Computed values

K2NiF4-type Sr2MnO4 was studied in r2SCAN+rVV10, where its unit cell volume (14 atoms) equals 176.8 Å³.
Within DFT-r2SCAN, HfTa3C4 (space group Pm-3m, No. 221) is found to have a unit cell volume of 91.12 Å³, a number of formula units Z of 1 and a volume per atom of 11.39 Å³.